DFT results

ScAg$_{2}$ (space group I4/mmm, tetragonal) was studied in r2SCAN, where its total spin moment per formula unit equals 0.00 μB.

Within HSE06+D3, InSb$_{3}$Se$_{6}$ (space group P2$_{1}$/m, monoclinic) is found to have a total spin moment per formula unit of 0.00 μB.

FeTe (space group Fm$\bar{3}$m, cubic) was studied in HSE06 (remark: not the ground state), where its net magnetic moment equals 3.66 μB/formula unit.

Ni2MnTaO6 (space group R3) was studied in r2SCAN+rVV10 (remark: another spin order may be lower), where its magnetic moment equals 4.0 μB/formula unit.

HfCrIr$_{6}$ (space group P4/mmm, tetragonal) was studied in PBEsol (remark: another spin order may be lower), where its net moment per formula unit equals 0.56 μB.

CaSiO$_{3}$ (space group Pbca, orthorhombic) was studied in r2SCAN, where its magnetic moment equals 0.00 μB per formula unit.

α-SrCr$_{2}$O$_{4}$ was studied in r2SCAN, where its total spin moment equals 0.00 μB/formula unit.

Within r2SCAN+rVV10, Hf5Sn7O24 (space group Pmmm) is found to have a total magnetization of 0.00 μB per formula unit.

MnFe6Co2 (space group C2/m) was studied in r2SCAN, where its magnetic moment equals 22.98 μB per formula unit.

Ti$_{3}$V$_{2}$Sn$_{3}$ (space group P6$_{3}$/mcm, hexagonal) was studied in r2SCAN, where its magnetic moment per formula unit equals 0.00 μB.

La$_{3}$InB (space group Pm$\bar{3}$m, cubic) was studied in r2SCAN, where its total spin moment equals 0.00 μB per formula unit.

CeIrPtB$_{2}$ (space group Fdd2, orthorhombic) was studied in PBE, where its total spin moment per formula unit equals 0.8 μB.